Calculated properties

Task: estimate the DFT-r2SCAN result for CaFeO3 [Pnma].
Answer: volume of the conventional unit cell (Z = 4) 210.6 Å³

Q: What does DFT-PBE give for hcp Zr?
A: The unit cell volume (2 atoms) is 46.80 Å³ and the volume per atom is 23.40 Å³.

Task: estimate the PBE+D3 result for CGe7 [Cm].
Answer: unit cell volume 329.3 Å³, number of atoms in the cell 16 and volume per atom 20.58 Å³

Q: What does PET-OMAD-S (machine-learned potential) give for PtRh2 [I4/mmm]?
A: The volume of the unit cell is 83.83 Å³ and the number of atoms in the cell is 6.

Q: What does DFT-PBEsol give for CeCs2I6 [P-3m1]?
A: The unit cell volume (Z = 1) is 400.7 Å³.

Q: What does MACE-MPA-0 (machine-learned potential) give for Co3Ge2Nb [P63/mmc]?
A: The unit cell volume is 153.8 Å³ and the number of formula units Z is 2.

Task: estimate the MACE-MPA-0+D3(BJ) (machine-learned potential) result for BiSb3Se3Te3 [Cm].
Answer: unit-cell volume 591.0 Å³ and number of formula units Z 2

Q: What does DFT-PBEsol give for AlCuTe8V4 [P-42m]?
A: The cell volume V is 406.3 Å³, the number of atoms in the cell is 14 and the volume per atom is 29.02 Å³.

Q: What does PET-OMat-S (machine-learned potential) give for LaN2V [P4/mmm]?
A: The volume of the conventional unit cell is 54.90 Å³ and the number of formula units Z is 1.

Task: estimate the DFT-r2SCAN result for CdGa2 [I4/mmm].
Answer: cell volume (6 atoms) 116.0 Å³

Task: estimate the DFT-r2SCAN result for cubic BP.
Answer: unit cell volume (Z = 4) 93.53 Å³

Task: estimate the AM05 result for VP2 [P6/mmm].
Answer: cell volume V (3 atoms) 37.27 Å³ and volume per atom 12.42 Å³

Task: estimate the r²SCAN+rVV10 result for Ca6S5 [C2/m].
Answer: cell volume (Z = 2) 543.0 Å³

Task: estimate the rev-vdW-DF2 result for ClIn2P [P-6m2].
Answer: cell volume V (Z = 2) 271.3 Å³ and volume per atom 33.91 Å³

Task: estimate the DFT-r2SCAN result for MgMo2O7 [P21].
Answer: unit-cell volume 343.8 Å³ and number of atoms in the cell 20

Q: What does r²SCAN+rVV10 give for AgBiCa [P63mc]?
A: The unit cell volume (6 atoms) is 156.5 Å³.

Q: What does DFT-r2SCAN give for O6PdSr2U [C2/m]?
A: The cell volume (20 atoms) is 304.0 Å³ and the volume per atom is 15.20 Å³.

Q: What does DFT-HSE06 give for HLa2O6Ta [P21]?
A: The unit cell volume (20 atoms) is 277.8 Å³.

Task: estimate the RPBE result for rock-salt CoO [Fm-3m].
Answer: volume of the unit cell 79.20 Å³ and number of formula units Z 4

Q: What does EAM (force field) give for CoFe [P2/c]?
A: The unit cell volume (8 atoms) is 90.90 Å³.

Task: estimate the DFT-HSE06 result for MgGa4N4 [R3m].
Answer: volume of the unit cell (hexagonal axes, Z = 3) 312.4 Å³

Q: What does DFT-PBEsol give for LaO3V [C2/m] (remark: doubtful: it relaxed to a cell whose proportions differ from the given one's by over 8%)?
A: The cell volume is 229.7 Å³, the number of formula units Z is 4 and the volume per atom is 11.49 Å³.

Task: estimate the DFT-r2SCAN result for Al4MgPt2 [R-3m].
Answer: volume of the unit cell (hexagonal axes) 335.4 Å³ and number of formula units Z 3

Task: estimate the DFT-r2SCAN result for CuNi2Sc [I4/mmm].
Answer: unit cell volume 102.7 Å³ and number of atoms in the cell 8